DFT results

Compound; Space group; Method; Result
In₂IBr; Amm2; HSEsol; "cell volume 267.9 Å³; number of formula units Z 2"
RbBiRu₂O₆; P4/mmm; DFT-r2SCAN; "conventional cell volume 122.7 Å³; number of formula units Z 1"
GaAlP₂; Cm; PBEsol+D3; "conventional cell volume 487.7 Å³; number of formula units Z 6"
Y₂PTe; C2/m; DFT-r2SCAN; cell volume V (Z = 2) 207.6 Å³
LiBH4; P42/n; DFT-r2SCAN; "volume of the unit cell 406.1 Å³; number of atoms in the cell 48"
HfTe₂; P6₃mc; r²SCAN+rVV10; volume of the unit cell (6 atoms) 187.9 Å³
Y₆OsO₁₂; R3̄; DFT-r2SCAN; cell volume (hexagonal axes, Z = 3) 768.4 Å³
Zr₃N₄; Pnma; DFT-HSE06; "unit cell volume 326.5 Å³; number of atoms in the cell 28; volume per atom 11.66 Å³"
ordered Si₀.₆₂₅Ge₀.₃₇₅; P4̄3m; DFT-PBE; "cell volume V (8 atoms) 173.0 Å³; volume per atom 21.62 Å³"
Pb2SnS3; Immm; DFT-PBEsol; volume of the conventional unit cell (12 atoms) 299.9 Å³
Cu2InBSe4; I-4; DFT (LDA); "conventional cell volume (16 atoms) 312.0 Å³; volume per atom 19.50 Å³"
RbNb2O4; Pmmn; DFT-r2SCAN; "volume of the unit cell (28 atoms) 427.6 Å³; volume per atom 15.27 Å³"
MoPb₂; I4/mmm; MACE-MPA-0 (machine-learned potential); "unit-cell volume (Z = 2) 134.9 Å³; volume per atom 22.49 Å³"
K₂WBr₅Cl; I4mm; DFT-PBE; cell volume (Z = 2) 575.8 Å³
B2 AlRh; Pm-3m; DFT-r2SCAN; "cell volume V 26.40 Å³; number of formula units Z 1"
ordered SnS₀.₂₅Se₀.₂₅Te₀.₅; Pm; DFT-r2SCAN; unit cell volume (8 atoms) 244.0 Å³
Zr₂PdZn₂; P4/mbm; DFT-PBEsol; "unit cell volume (Z = 2) 172.5 Å³; volume per atom 17.25 Å³"
SrMgCuSi₂; I4̄m2; SG4; "cell volume 191.5 Å³; number of atoms in the cell 10"
Al₃Zn₂Sn; P4/mmm; DFT-r2SCAN; "cell volume V 104.9 Å³; number of atoms in the cell 6"
shandite-type Ni₃In₂S₂; -; DFT-PBEsol; "cell volume (hexagonal axes) 328.3 Å³; number of atoms in the cell 21"
CsRbKCrF₆; F4̄3m; MACE-MPA-0 (machine-learned potential); conventional cell volume (40 atoms) 768.2 Å³
ordered Sc₀.₇₅In₀.₂₅N; Pmmn; DFT-PBEsol; unit cell volume (16 atoms) 184.0 Å³
B1 TbSb; -; DFT-r2SCAN; "cell volume 240.0 Å³; number of atoms in the cell 8; volume per atom 30.00 Å³"
stishovite (SiO₂); -; DFT-PBEsol; "unit cell volume 47.73 Å³; number of atoms in the cell 6; volume per atom 7.955 Å³"
ScAl₂; Cmmm; DFT-r2SCAN; "unit cell volume 216.1 Å³; number of atoms in the cell 12"
ZrAg₅Ga; P4/mmm; optB88-vdW; unit cell volume (Z = 1) 136.1 Å³
diamond-cubic Ge; Fd-3m; DFT-r2SCAN; "conventional cell volume 183.3 Å³; number of atoms in the cell 8"
Hf2TiCN2; P-3m1; DFT-PBE; "volume of the unit cell 67.88 Å³; number of atoms in the cell 6"
hexagonal ZrRuAs; -; PET-OMat-S (machine-learned potential); cell volume V (Z = 3) 149.9 Å³
Cs₂BaSrH₆; P2₁/c; DFT-r2SCAN; "conventional cell volume 503.0 Å³; number of formula units Z 2"
MnCo₂Pb₃; Cmmm; HSEsol; volume of the unit cell (12 atoms) 248.8 Å³
RbRhS₂; R3m; DFT-PBEsol; "volume of the unit cell (hexagonal axes, Z = 3) 246.4 Å³; volume per atom 20.54 Å³"